First-principles data

In3Sc2YSe6 (space group C2/m, #12), (001) surface, half a plane of In termination above 3 Se / r2SCAN+rVV10 / tensile surface stress averaged over directions: 0.3 N/m